Crystal; Symmetry; Case; Functional; Mean distance to the nearest neighbour [Å]; Distance between the film's outermost nuclei [Å]; Shortest distance between two atoms [Å]
trigonal UV₂O₆; #162; (11-20) surface, 7.4 Å film; GGA-PBEsol; 1.898; 6.983; 1.806